According to r²SCAN, Zn8Ni3Y3 in No. 71 has a cell volume V of 462.3 Å³ and a number of formula units Z of 2.
At the r²SCAN level, InSrGeH in No. 156 shows a cell volume V (Z = 1) of 87.76 Å³.